DFT results

DFT-r2SCAN gives MgNa2O4Si (Pc, no. 7) (evaluated at temperature T = 300 K) a frequency below which heat is carried in 100 nm grains (50%) of 79 cm-1 and a frequency below which heat is carried in 100 nm grains (90%) of 198 cm-1.
DFT-HSE06 predicts that P on Si's site next to interstitial H in beta-Si3N4 (P63/m) has a metastable transition level above valence band (-1/-2) of 4.13 eV and a metastable transition level below conduction band (-1/-2) of 1.65 eV.
DFT-r2SCAN predicts that Ag2BaSi2 (I4/mmm, no. 139) has an elastic constant (C11) of 115 GPa, an elastic constant (C12) of 38.6 GPa, an elastic constant (C13) of 52.4 GPa, an elastic constant (C33) of 118 GPa, an elastic constant (C44) of 52.0 GPa and an elastic constant (C66) of 35.8 GPa.
PBEsol+U predicts that a Ru_Mn center in a sheet of Mn2NiO8 (1 out of 6) has a calculated widest gap near the Fermi level of 1.228 eV and a calculated gap between filled and empty levels of 0.000 eV.
DFT-r2SCAN gives NbPtZn (P63/mmc, no. 194) a plasma frequency of 5.06 eV, a rms Fermi velocity of 7.01 ×10⁵ m/s, a resistivity times mean free path of 14.4 ×10⁻¹⁶ Ω m², a lowest plasma frequency of 3.71 eV, a highest plasma frequency of 7.03 eV and a resistivity times mean free path along best axis of 9.47 ×10⁻¹⁶ Ω m².
r²SCAN+rVV10 shifted to the HSE06 gap predicts that S8TeTl2 (P-1, no. 2) has a calculated onset above band gap of 0.12 eV, an onset of direct absorption at 10 per μm of 2.59 eV, a direct absorption at 589 nm of 1.6 per μm and an efficiency of an ideal solar cell 0.5 μm thick by direct absorption of 20.3 %.
r²SCAN+U gives KCeO2 (R-3m) an electron effective mass of 0.87 electron masses.
DFT-r2SCAN gives Al3Ge2Nb3Ni (P-62m, no. 189) an interband ε2 (0.5 eV) of 50, an interband ε2 (0.75 eV) of 35, an interband ε2 (1 eV) of 36, an interband ε2 (1.25 eV) of 37, an interband ε2 (1.5 eV) of 47 and an interband ε2 (2 eV) of 17.
DFT-HSE06 predicts that a Mg_In center in thortveitite-type indium pyrosilicate (remark: further charges may be stable) has a transition level above valence band (0/-1) of 0.90 eV and a transition level below conduction band (0/-1) of 3.82 eV.
r²SCAN+rVV10 gives Ag2BiCsS3 (P21/c, no. 14) an electron effective mass of 0.28 electron masses.
HSE06 + spin-orbit coupling predicts that electron transport in pyrochlore yttrium hafnate (Fd-3m, no. 227) has a Seebeck coefficient at 300 K (doping 1e+18 per cm³) of -436 μV/K, a Seebeck coefficient at 300 K (doping 1e+19 per cm³) of -243 μV/K, a Seebeck coefficient at 300 K (doping 1e+20 per cm³) of -86 μV/K and a Seebeck coefficient at 300 K (doping 1e+21 per cm³) of -21 μV/K.
LAK predicts that half-Heusler NiSbY has a calculated band gap of 0.52 eV.